Computed values

Formula & Space group & Functional & Remark & Result \\
\hline
ScNiAl₂ & Cmcm & r2SCAN+rVV10 & - & unit-cell volume 250.7 Å³; number of atoms in the cell 16; volume per atom 15.67 Å³ \\
Ir₃InAl₂ & P4/mmm & r²SCAN & - & unit-cell volume 87.32 Å³; number of atoms in the cell 6; volume per atom 14.55 Å³ \\
C₁₈H₁₂ & C2/c & HSE06+D3 & - & unit-cell volume (120 atoms) 1139 Å³ \\
MgLaMn2Al & I-4m2 & HSEsol & doubtful: it relaxed to a cell whose proportions differ from the given one's by over 8% & unit-cell volume 233.1 Å³; number of atoms in the cell 10 \\